Computed values

formula & symmetry & functional & remark & bulk-to-shear modulus ratio & longitudinal wave speed cL [km/s] & shear-wave speed cs [km/s] & vm [km/s] & θD [K] & κph,min [W/mK] \\
\hline
Ni6 Pd1 V1 & P4/mmm & r2SCAN & metallic, and in good metals electrons carry most of the heat & 2.56 & 5.92 & 3.00 & 3.36 & 446 & 1.3 \\